First-principles data

compound  space group  functional  electron band mass [m_e]
TmYCr₂O₈ (thulium yttrium chromium oxide)  F222  r²SCAN+U  4.10
C₂₀H₂₂N₂O  P1  r²SCAN+rVV10  7.30
AlIn3Br12  C2  r²SCAN+D3(BJ)  0.48
Ag₃ScCl₆ (silver scandium chloride)  R-3  DFT-r2SCAN  3.50